First-principles data

AuGeAs (C2), at 600 K by r²SCAN -> median group speed of heat-carrying modes in the direction of poorest heat conduction 1.2 km/s, median lifetime of the phonons responsible for heat conduction along the hardest heat-flow direction 58 ps
ThTe3 (P21/m), at 300 K by r2SCAN+rVV10 -> median group speed of heat-carrying modes in the direction of poorest heat conduction 0.92 km/s, median lifetime of the phonons responsible for heat conduction along the hardest heat-flow direction 59 ps
AlVMoO7 (Pnma), at 300 K by r²SCAN -> median group speed of heat-carrying modes in the direction of poorest heat conduction 1.5 km/s, median lifetime of the phonons responsible for heat conduction along the hardest heat-flow direction 3.3 ps
VO(PO4) (P4/n), at 300 K by r2SCAN+rVV10 -> median speed of the phonons responsible for heat conduction along the easiest heat-flow direction 3.0 km/s, median relaxation time of heat-carrying phonons along the highest-κ direction 9.0 ps
RbErZnTe3 (Cmcm), at 300 K by r2SCAN+rVV10 -> median group speed of heat-carrying modes in the direction of poorest heat conduction 0.82 km/s, median lifetime of the phonons responsible for heat conduction along the hardest heat-flow direction 17 ps
BaTe2O6 (Cmcm), at 600 K by r²SCAN -> median speed of the phonons responsible for heat conduction along the easiest heat-flow direction 1.8 km/s, median relaxation time of heat-carrying phonons along the highest-κ direction 0.52 ps
Ca2PtRhO6 (C2/m), at 600 K by r²SCAN -> median group speed of heat-carrying modes in the direction of poorest heat conduction 2.3 km/s, median lifetime of the phonons responsible for heat conduction along the hardest heat-flow direction 9.2 ps
CdVO3Cl (Pnma), at 300 K by r²SCAN -> median group speed of heat-carrying modes in the direction of poorest heat conduction 1.7 km/s, median lifetime of the phonons responsible for heat conduction along the hardest heat-flow direction 9.3 ps
sodium indate (R-3m), at 300 K by r²SCAN -> median speed of the phonons responsible for heat conduction along the easiest heat-flow direction 2.7 km/s, median relaxation time of heat-carrying phonons along the highest-κ direction 7.1 ps
Ag2Sc2TiS6 (P-31m), at 300 K by r²SCAN -> median speed of the phonons responsible for heat conduction along the easiest heat-flow direction 2.0 km/s, median relaxation time of heat-carrying phonons along the highest-κ direction 0.69 ps
FeVSe2 (P-4m2), at 600 K by r2SCAN+rVV10 -> median group speed of heat-carrying modes in the direction of poorest heat conduction 1.1 km/s, median lifetime of the phonons responsible for heat conduction along the hardest heat-flow direction 28 ps
MgGa4O7 (C2/c), at 300 K by r²SCAN -> median speed of the phonons responsible for heat conduction along the easiest heat-flow direction 2.5 km/s, median relaxation time of heat-carrying phonons along the highest-κ direction 10 ps
BaCr2O4 (Pmmn), at 300 K by r2SCAN+U -> median group speed of heat-carrying modes in the direction of poorest heat conduction 2.9 km/s, median lifetime of the phonons responsible for heat conduction along the hardest heat-flow direction 20 ps
diindium triselenide (Imm2), at 300 K by r2SCAN+rVV10 -> median speed of the phonons responsible for heat conduction along the easiest heat-flow direction 1.3 km/s, median relaxation time of heat-carrying phonons along the highest-κ direction 12 ps
NiPtO4 (Cmmm), at 600 K by r2SCAN+U -> median speed of the phonons responsible for heat conduction along the easiest heat-flow direction 3.1 km/s, median relaxation time of heat-carrying phonons along the highest-κ direction 7.2 ps
Na2Si2O5 (P21/c), at 600 K by r²SCAN -> median group speed of heat-carrying modes in the direction of poorest heat conduction 2.2 km/s, median lifetime of the phonons responsible for heat conduction along the hardest heat-flow direction 3.4 ps
SrV2O6 (Pnma), at 300 K by r²SCAN -> median speed of the phonons responsible for heat conduction along the easiest heat-flow direction 2.3 km/s, median relaxation time of heat-carrying phonons along the highest-κ direction 3.1 ps
GdPS (Pnma), at 600 K by r²SCAN -> median speed of the phonons responsible for heat conduction along the easiest heat-flow direction 2.0 km/s, median relaxation time of heat-carrying phonons along the highest-κ direction 6.0 ps
Ge2B2O5 (P1), at 600 K by r²SCAN -> median speed of the phonons responsible for heat conduction along the easiest heat-flow direction 2.7 km/s, median relaxation time of heat-carrying phonons along the highest-κ direction 4.9 ps
CsCd4As3 (P4/mmm), at 300 K by r2SCAN+rVV10 -> median group speed of heat-carrying modes in the direction of poorest heat conduction 1.0 km/s, median lifetime of the phonons responsible for heat conduction along the hardest heat-flow direction 18 ps
rhombohedral antimony(III) telluride (R-3m), at 300 K by r2SCAN+rVV10 -> median group speed of heat-carrying modes in the direction of poorest heat conduction 0.87 km/s, median lifetime of the phonons responsible for heat conduction along the hardest heat-flow direction 34 ps
NaGe3P3 (Pmc21), at 300 K by r²SCAN -> median group speed of heat-carrying modes in the direction of poorest heat conduction 1.1 km/s, median lifetime of the phonons responsible for heat conduction along the hardest heat-flow direction 17 ps
KMgAs (P4/nmm), at 300 K by r2SCAN+rVV10 -> median group speed of heat-carrying modes in the direction of poorest heat conduction 1.2 km/s, median lifetime of the phonons responsible for heat conduction along the hardest heat-flow direction 8.2 ps
Ba3(VO)2(PO4)4 (P-1), at 300 K by r²SCAN -> median speed of the phonons responsible for heat conduction along the easiest heat-flow direction 1.5 km/s, median relaxation time of heat-carrying phonons along the highest-κ direction 0.94 ps